DFT results

Crystal, Symmetry, Functional, Result
Cs2TlF5, C2/m, r2SCAN + SOC, spin splitting ΔE_VB 0.00 meV; k-linear spin-splitting coefficient of the valence band 0.00 eV Å; spin splitting of the conduction band 0.00 meV; k-linear conduction-band spin-splitting coefficient 0.00 eV Å
Tl2GeIBrCl2, I4mm, r2SCAN + SOC, spin splitting ΔE_VB 0.00 meV; spin splitting of the conduction band 0.00 meV
C14H16ClNO2, P21, r2SCAN + SOC, spin splitting ΔE_VB 0.00 meV; spin splitting of the conduction band 0.00 meV
tungsten(VI) oxytetrabromide, I4, r2SCAN + SOC, spin splitting ΔE_VB 7 meV; k-linear spin-splitting coefficient of the valence band 0.11 eV Å; spin splitting of the conduction band 15 meV; k-linear conduction-band spin-splitting coefficient 0.26 eV Å